Simulation summary

## CaCu2Sn2 (C2/m)
DFT (r2SCAN) results
remark: metallic, and in good metals electrons carry most of the heat
Pugh ratio (K/G): 2.21
speed of longitudinal sound waves: 4.17 km s⁻¹
shear wave velocity: 2.22 km s⁻¹
mean sound velocity v_m: 2.48 km s⁻¹
Debye temperature T_D: 267 K
lower limit of lattice thermal conductivity: 0.63 W/(m·K)

## C8H12F6N3P (P-1)
r2SCAN+rVV10 results
m*_DOS (electrons): 7.2 m₀
effective density of states in the conduction band at 300 K: 4.9e+20 cm^-3
energy of the next conduction band above the lowest one: 0.06 eV
density-of-states mass m_d* for holes: 21 m₀
effective valence band density of states (300 K): 2.4e+21 cm^-3
energy spacing of the two uppermost valence bands: 0.22 eV

## CuAl5Se8 (F-43m)
DFT (r2SCAN) results
mass density: 4.70 g/cm3
formation energy with respect to competing phases: 30 meV atom⁻¹
cohesive energy per atom: 3.91 eV/atom

## CrMoNi10 (I4/mmm)
DFT (r2SCAN) results
remark: doubtful
magnetic moment per atom: 0.59 μB per atom

## AlCa2O6Ta (P21/c), (010) surface, outermost layer 2 O, subsurface Ca
DFT (r2SCAN) results
γ_surf: 1.65 J m⁻²

## LiN3Zr2 (Cmcm)
hybrid DFT (HSE06) results
cell volume per atom: 13.7 Å3/atom

## Br8CaFe2Rb (P-1)
r2SCAN+U+rVV10 results
energy above hull (E_hull): 55 meV atom⁻¹
mass density: 3.73 g/cm3

## AlAs2B3P2 (Cmm2)
DFT (r2SCAN) results
electron effective mass: 0.47 m₀

## Mg2O14Sb3Y3 (R-3m)
DFT (r2SCAN) results
average Bader charge of Y: 2.29 e
average Bader charge of Mg: 1.77 e
average Bader charge of Sb: 3.10 e
average Bader charge of O: -1.41 e

## amorphous germanium-oxygen (33.3 at.% Ge and 66.7 at.% O), interstitial Ag atom, mean value across sites, Fermi level pinned to the valence band edge, Ag reservoir: fcc metal
DFT (r2SCAN) results
remark: the same calculation in HSE06 failed its lab check; a learned potential made the glass
E_form for charge state +2: -1.37 eV
E_form for charge state +1: -1.83 eV
E_form for charge state 0: 1.83 eV
E_form for charge state -1: 4.83 eV

## ScZnZr4 (C2/c)
DFT (r2SCAN) results
volume-normalised absorption cross-section of a small spherical particle in water over 400–700 nm: 15 μm²/μm³
volume-normalised absorption cross-section of a small spherical particle in water over 700–1350 nm: 4.0 μm²/μm³

## Cr2Ge2Th (I4/mmm)
DFT (r2SCAN) results
real part of the dielectric function at 633 nm: 14
imaginary permittivity ε″ at 633 nm: 23

## skutterudite iridium triarsenide, (110) surface, outermost layer half a plane of As, subsurface 2 As
DFT (r2SCAN) results
average surface energy: 1.49 J m⁻²
tensile surface stress averaged over both faces and all in-plane directions: 0.2 N/m

## Mg5TiO4(BO3)2 (Pmc21)
r2SCAN shifted to the HSE06 gap results
theoretical optical absorption onset relative to E_g: 0.60 eV
direct absorption onset at α = 10 μm⁻¹: 4.80 eV
α at 589 nm (direct transitions only): 0.00 per μm
ideal solar cell efficiency η (thickness L = 0.5 μm, direct absorption): 8.3 %

## GeSc2Se (R-3m)
vdW-DF3-opt1 results
formation energy from the elements: -1.34 eV/atom

## Ba3CoO9Sb2 (P63/mmc)
hybrid DFT (HSE06) results
theoretical minimum direct band gap: 3.62 eV
theoretical band gap with SOC: 3.58 eV